First-principles data

Task: estimate the r2SCAN meta-GGA result for Sc2CrAl3 (space group P63/mmc).
Answer: energy of formation -0.46 eV/atom

Task: estimate the r²SCAN+rVV10 result for Cs4Re6S13 (space group C2/c).
Answer: energy of formation -0.93 eV/atom

Q: What does r2SCAN meta-GGA give for amorphous HfTiAlOx (Hf:Ti:Al = 51:25:24) (remark: a learned potential made the glass)?
A: The static dielectric constant is 17.978.

Q: What does r2SCAN meta-GGA give for EuPaIr2 (space group Pmmn)?
A: The field gradient Vzz (Eu) is 12.8 ×10²¹ V/m², the field gradient's asymmetry (Eu) is 0.32, the quadrupole coupling size (Eu) is 279 MHz and the highest NQR line (Eu) is 82.1 MHz.

Q: What does r²SCAN+U give for EuAu5 (space group P6/mmm)?
A: The mean spins with what they induce (Eu) is 7.17 μB.

Task: estimate the r2SCAN meta-GGA result for rock-salt ZnO (space group Fm-3m).
Answer: band gap's slope at 300 K (by vibrations at a fixed lattice) -0.39 meV/K, band gap's zero point shift (by vibrations at a fixed lattice) -292 meV and band gap's shift at 300 K (by vibrations at a fixed lattice) -343 meV

Q: What does r2SCAN meta-GGA give for HfTiCu (space group P4/nmm)?
A: The energy of formation is -0.12 eV/atom.

Q: What does r²SCAN + SOC give for PbSe (space group P63mc) (remark: The undoped crystal's own electrons and holes change the coefficient by 10 μV/K or more up to 10¹⁸ per cm³ at 300 K, up to 10¹⁹ at 600 K and up to 10²⁰ at 900 K, and the second set's often at heavier doping and lower temperature too. Those values, of which some even have their sign reversed, hang on the gap, and on giving electrons and holes the same relaxation time. r2SCAN usually makes a gap too narrow. HSE06 gives these bands a gap of 0.11 eV)?
A: The undoped conductivity over relaxation time (a, 300 K) is 0.64 ×10¹⁸ per Ω m s, the undoped conductivity over relaxation time (a, 600 K) is 2.5 ×10¹⁸ per Ω m s, the undoped conductivity over relaxation time (a, 900 K) is 5.7 ×10¹⁸ per Ω m s, the undoped conductivity over relaxation time (c, 300 K) is 0.88 ×10¹⁸ per Ω m s, the undoped conductivity over relaxation time (c, 600 K) is 3.9 ×10¹⁸ per Ω m s and the undoped conductivity over relaxation time (c, 900 K) is 9.2 ×10¹⁸ per Ω m s.

Q: What does HSE06 hybrid DFT give for SrCrVO5 (space group C2/c)?
A: The calculated least direct gap is 2.40 eV.

Q: What does r2SCAN meta-GGA give for Sr2La2Cr3MoO12 (space group C2/m) (remark: the magnetic order is undecided)?
A: The net moment is 0.10 μB/atom.

Q: What does rSCAN give for YLuV2Se8 (space group I-4)?
A: The mean electron mass is 1.22 m_e.

Task: estimate the r²SCAN + SOC result for SrYAuTe3 (space group P21/m) (remark: The undoped crystal's own electrons and holes change the coefficient by 10 μV/K or more up to 10¹⁸ per cm³ at 600 K and up to 10¹⁹ at 900 K, and the second set's often at heavier doping and lower temperature too. Those values hang on the gap, and on giving electrons and holes the same relaxation time. r2SCAN usually makes a gap too narrow. HSE06 gives these bands a gap of 0.79 eV).
Answer: undoped conductivity over relaxation time (300 K) 9.5e-05 ×10¹⁸ per Ω m s, undoped conductivity over relaxation time (600 K) 0.030 ×10¹⁸ per Ω m s and undoped conductivity over relaxation time (900 K) 0.27 ×10¹⁸ per Ω m s